- Al₄As₂Ga₃Sb₅ in R3m: PET-OMat-S (machine-learned potential) unit cell volume (hexagonal axes) 1194 Å³, number of formula units Z 3, volume per atom 28.42 Å³
- PdSe₂ in Pa3̄: GGA-PBE unit cell volume (12 atoms) 246.3 Å³
- B₂Cd₂Co₃ in Cmmm: HSEsol unit cell volume (14 atoms) 163.7 Å³, volume per atom 11.69 Å³
- CuNiMn6O12 in P1: r2SCAN meta-GGA unit cell volume 193.2 Å³, number of atoms in the cell 20, volume per atom 9.660 Å³
- Al₃NiPtRh in P4mm: GGA-PBEsol unit cell volume (Z = 1) 78.45 Å³
- Bi2MnScO6 in C2/c: r2SCAN meta-GGA unit cell volume (40 atoms) 520.8 Å³
- elpasolite BiCl₆Cs₂Na: revPBE unit cell volume 1458 Å³, number of formula units Z 4, volume per atom 36.46 Å³
- Cu₂Sn₄VZr in P4mm: PET-OMat-S (machine-learned potential) unit cell volume 154.5 Å³, number of formula units Z 1, volume per atom 19.31 Å³
- AgAsSe₃ in P2₁/c: r²SCAN+rVV10 unit cell volume 481.0 Å³, number of formula units Z 4
- Na2HgSnSeS3 in P1: r2SCAN meta-GGA unit cell volume 222.8 Å³, number of atoms in the cell 8
- Mo₆Se₈Th in R3̄: r2SCAN meta-GGA unit cell volume (hexagonal axes, Z = 3) 936.0 Å³, volume per atom 20.80 Å³
- Co₃CuO₄ in P3̄m1: r²SCAN+U unit cell volume (Z = 1) 83.28 Å³, volume per atom 10.41 Å³
- RhTc₈ in I4/mmm: r2SCAN meta-GGA unit cell volume 255.4 Å³, number of atoms in the cell 18
- O₈ScTa₂V in P2: GGA-PBEsol unit cell volume (12 atoms) 134.2 Å³
- AgCuPbSiTe4 in I-4: r2SCAN meta-GGA unit cell volume 506.2 Å³, number of formula units Z 2
- fcc In: revPBE unit cell volume (4 atoms) 115.6 Å³, volume per atom 28.89 Å³